First-principles data

Task: estimate the r2SCAN+rVV10 result for tetragonal LaOF(100) on cubic NiAl(110) (remark: this method missed its lab check).
Answer: static permittivity of the film along the normal 15.0